Simulation summary

Formula & Symmetry & Case & Method & Result \\
\hline
Pt4PbSb3 & Imm2 & - & isotropic Eliashberg theory in r2SCAN & superconducting temperature by isotropic Eliashberg theory in r2SCAN 1.3 K \\
Gd2Rh4CdPb & P4/mmm & - & r2SCAN & largest atomic moment 7.04 μB; magnetisation 1.11 T; size of the spin polarisation at Fermi level 10 %; lead of parallel spins over the best other order 1 meV per magnetic atom \\
PtPdGeSi & Pm & - & PET-OMat-S (machine-learned potential) & energy of formation -0.53 eV/atom \\
InAlO3 & P6_3/mmc & (10-10)-oriented surface, 11.3 Å thick & PET-MAD-S 1.6+D3(BJ) (machine-learned potential) & surface energy 1.39 J/m2 \\
vacancy-ordered double perovskite Cs2SnCl6 & - & under 3 GPa pressure & PBEsol & mean electron mass 0.41 m_e \\
Y2Mn3Cu & R-3m & - & r2SCAN+rVV10 & density 5.92 g/cm³; cohesive energy 3.95 eV/atom; states at Fermi level 0.75 per eV per atom \\
B3AsS6 & Pa-3 & - & r2SCAN & calculated band gap 3.21 eV \\
CuTlSi2P4 & I-4 & - & HSE06 & calculated band gap 1.39 eV \\
W3SbS4Br & P31m & - & PBE & density 6.53 g/cm³; energy above competing phases 192 meV/atom; cohesive energy 5.07 eV/atom \\
Ba2Ni3Pd12Ag2 & R-3m & - & r2SCAN & bulk modulus 118 GPa \\
FeB2O4 & P-1 & double counting: following, kelvin: 600 & PBEsol+DMFT at 600 K, paramagnetic & paramagnet's gap by DMFT 4.7 eV; paramagnet's largest lasting local moment along one axis by DMFT 3.9 μB; largest instantaneous local moment along one axis by DMFT 3.89 μB \\
MgZnO2 & R-3m & -2% uniaxial strain along [1-100] & rigid-ion Morse (force field) & volume 9.2 Å³/atom \\